Q: What does HSE06 give for W on Ga's site in amorphous Ga2O3 (mean over sites) (remark: this method missed its lab check; a learned potential made the glass)?
A: The ε_vert(-1→0) − E_VBM is 2.97 eV and the E_C − E_t, vertical transition -1 → 0 is 0.79 eV.

Q: What does HSE06 give for O(i) in amorphous InGaZnO4 (⟨…⟩ over sites) (remark: this method missed its lab check; a learned potential made the glass; only 3 of 6 sites gave a value)?
A: The ε_vert(-2→-1) − E_VBM is 0.31 eV and the E_C − E_t, vertical transition -2 → -1 is 2.32 eV.

Task: estimate the HSE06 result for F(i) in amorphous Al2MgO4 (⟨…⟩ over sites) (remark: this method missed its lab check; a learned potential made the glass).
Answer: ε_vert(0→-1) − E_VBM 3.49 eV and E_C − E_t, vertical transition 0 → -1 1.65 eV

Q: What does HSE06 give for Ta(Hf) in amorphous Hf2Si2N2O5 (⟨…⟩ over sites) (remark: this method missed its lab check in oxides; a learned potential made the glass)?
A: The ε_vert(+1→0) − E_VBM is 4.19 eV, the E_C − E_t, vertical transition +1 → 0 is 0.24 eV, the ε_vert(0→+1) − E_VBM is 2.19 eV, the E_C − E_t, vertical transition 0 → +1 is 2.19 eV, the ε_vert(-1→0) − E_VBM is 1.91 eV and the E_C − E_t, vertical transition -1 → 0 is 2.52 eV.

Task: estimate the HSE06 result for Ga(Nb) in amorphous Nb2O5 (⟨…⟩ over sites) (remark: this method missed its lab check; a learned potential made the glass).
Answer: ε_vert(-1→-2) − E_VBM 3.05 eV and E_C − E_t, vertical transition -1 → -2 1.28 eV

Task: estimate the HSE06 result for Mo on Al's site in amorphous HfAl2O5 (mean over sites) (remark: this method missed its lab check; a learned potential made the glass).
Answer: ε_vert(+3→+2) − E_VBM 2.82 eV, E_C − E_t, vertical transition +3 → +2 2.91 eV, ε_vert(+2→+3) − E_VBM 0.38 eV, E_C − E_t, vertical transition +2 → +3 5.36 eV, ε_vert(+2→+1) − E_VBM 4.00 eV and E_C − E_t, vertical transition +2 → +1 1.73 eV

Q: What does HSE06 give for Os(Hf) in amorphous HfO2 (⟨…⟩ over sites) (remark: this method missed its lab check; a learned potential made the glass)?
A: The ε_vert(0→+1) − E_VBM is 1.72 eV, the E_C − E_t, vertical transition 0 → +1 is 3.89 eV, the ε_vert(0→-1) − E_VBM is 4.46 eV, the E_C − E_t, vertical transition 0 → -1 is 1.15 eV, the ε_vert(-1→0) − E_VBM is 2.40 eV and the E_C − E_t, vertical transition -1 → 0 is 3.22 eV.

Q: What does HSE06 give for Al(i) in amorphous Al2O3 (⟨…⟩ over sites) (remark: this method missed its lab check; a learned potential made the glass)?
A: The ε_vert(+2→+3) − E_VBM is 1.35 eV, the E_C − E_t, vertical transition +2 → +3 is 4.11 eV, the ε_vert(+1→+2) − E_VBM is 1.32 eV and the E_C − E_t, vertical transition +1 → +2 is 4.15 eV.

Task: estimate the HSE06 result for Zr(Al) in amorphous AlN (⟨…⟩ over sites) (remark: this method missed its lab check in oxides; a learned potential made the glass; only 3 of 6 sites gave a value; often inside a band).
Answer: ε_vert(+1→0) − E_VBM 3.74 eV and E_C − E_t, vertical transition +1 → 0 -0.16 eV

Task: estimate the HSE06 result for W(Si) in amorphous SiN1.333 (⟨…⟩ over sites) (remark: this method missed its lab check in oxides; a learned potential made the glass).
Answer: ε_vert(+2→+1) − E_VBM 1.63 eV, E_C − E_t, vertical transition +2 → +1 2.58 eV, ε_vert(+1→0) − E_VBM 2.90 eV, E_C − E_t, vertical transition +1 → 0 1.31 eV, ε_vert(0→+1) − E_VBM 0.92 eV and E_C − E_t, vertical transition 0 → +1 3.31 eV

Task: estimate the HSE06 result for B(Si) in amorphous La2Si2O7 (⟨…⟩ over sites) (remark: this method missed its lab check; a learned potential made the glass; only 1 of 6 sites gave a value).
Answer: ε_vert(-1→0) − E_VBM -0.14 eV and E_C − E_t, vertical transition -1 → 0 6.30 eV

Task: estimate the HSE06 result for V(O) in amorphous ZrO2 (⟨…⟩ over sites) (remark: this method missed its lab check; a learned potential made the glass; only 2 of 12 sites gave a value).
Answer: ε_vert(0→-1) − E_VBM 5.39 eV, E_C − E_t, vertical transition 0 → -1 -0.11 eV, ε_vert(-1→-2) − E_VBM 5.36 eV and E_C − E_t, vertical transition -1 → -2 -0.15 eV

Q: What does HSE06 give for Li(Zn) in amorphous ZnSnO3 (⟨…⟩ over sites) (remark: this method missed its lab check; a learned potential made the glass)?
A: The ε_vert(0→-1) − E_VBM is 2.06 eV and the E_C − E_t, vertical transition 0 → -1 is 0.46 eV.

Q: What does HSE06 give for Sc(Hf) in amorphous HfSiO4 (⟨…⟩ over sites) (remark: this method missed its lab check; a learned potential made the glass)?
A: The ε_vert(0→-1) − E_VBM is 2.77 eV and the E_C − E_t, vertical transition 0 → -1 is 3.17 eV.

Task: estimate the HSE06 result for C(O) in amorphous LaAlO3 (⟨…⟩ over sites) (remark: this method missed its lab check; a learned potential made the glass; only 1 of 6 sites gave a value).
Answer: ε_vert(0→-1) − E_VBM 4.20 eV and E_C − E_t, vertical transition 0 → -1 1.12 eV